[r2SCAN with HSE06 band edges] rubidium molybdenyl iodate (Pna2₁, #33), praseodymium dopant on a rubidium site (Pr_{Rb}) (remark: further charges may be stable): no-phonon line energy for hole trapping by the defect in charge state +1 = 2.86 eV, reorganization energy for hole capture by the q = +1 defect = 0.66 eV, emission peak energy for radiative hole capture in charge state +1 = 2.19 eV, emission FWHM at 300 K for hole capture in charge state +1 = 0.55 eV
[r2SCAN with HSE06 band edges] Zn₂GaPN₄ (I-4, #82), manganese dopant on a zinc site (Mn_{Zn}), 2a site at x = 0, y = 0, z = 0, in equilibrium with the competing phases the host would decompose into: defect formation enthalpy with the Fermi energy at midgap = 0.33 eV